{"compound": "Sn4ZrS6Se4", "space_group": "P3m1, no. 156", "system": "point defect N_S (site 4 of 6), 1-in-18 replacement", "method": "N12", "remark": "doubtful: it includes the strain energy of another functional's geometry", "substitutional energy [eV]": 2.88}
{"compound": "alpha-cristobalite GeO2", "space_group": "P41212", "system": "Co substituting for Ge, 1 in 8", "method": "HSE", "substitutional energy [eV]": 3.28}
{"compound": "Cu4Ca2Si3P", "space_group": "P4mm, no. 99", "system": "point defect C_P, 1-in-4 replacement", "method": "GGA-PBEsol", "substitutional energy [eV]": 3.05}
{"compound": "InSc2N3", "space_group": "Pmmm, no. 47", "system": "point defect Cd_In, 1-in-4 replacement", "method": "HSE", "remark": "doubtful: it includes the strain energy of another functional's geometry", "substitutional energy [eV]": 2.11}
{"compound": "GaCu2AgSc4", "space_group": "R-3m, no. 166", "system": "point defect Pd_Ag, 1-in-4 replacement", "method": "optB86b-vdW", "remark": "doubtful: it includes the strain energy of another functional's geometry", "substitutional energy [eV]": -1.33}
{"compound": "SnZn2GeO6", "space_group": "R3, no. 146", "system": "point defect In_Zn (site 2 of 2), 1-in-8 replacement", "method": "r²SCAN", "remark": "doubtful", "substitutional energy [eV]": 1.21}
{"compound": "In3AuMg12", "space_group": "P4/mmm, no. 123", "system": "point defect Tl_In (site 1 of 2), 1-in-6 replacement", "method": "WC", "remark": "doubtful: it includes the strain energy of another functional's geometry", "substitutional energy [eV]": 0.13}
{"compound": "CuNiSc", "space_group": "I4mm, no. 107", "system": "point defect Pd_Cu, 1-in-9 replacement", "method": "GGA-PBEsol", "substitutional energy [eV]": -0.70}
{"compound": "Al7PAs6", "space_group": "Cm, no. 8", "system": "point defect Si_As (site 6 of 6), 1-in-18 replacement", "method": "HSE", "substitutional energy [eV]": 2.79}
{"compound": "K2NiF4-type calcium orthosilicate", "system": "point defect Ag_Ca, 1-in-10 replacement", "method": "LDA", "remark": "doubtful: it includes the strain energy of another functional's geometry", "substitutional energy [eV]": 7.85}
{"compound": "stannite SnHgCu2Te4", "system": "point defect Ge_Hg, 1-in-4 replacement", "method": "LDA", "remark": "doubtful: it includes the strain energy of another functional's geometry", "substitutional energy [eV]": 0.86}
{"compound": "In2Zr9Mg", "space_group": "P4/mmm, no. 123", "system": "point defect Al_Mg, 1-in-4 replacement", "method": "r²SCAN", "substitutional energy [eV]": -1.48}